{"compound": "Ge3AsP2", "space_group": "C2/m", "method": "r²SCAN+rVV10, for its lowest face", "γs [J m-2]": 0.16, "ionization potential of the surface [eV]": 5.34}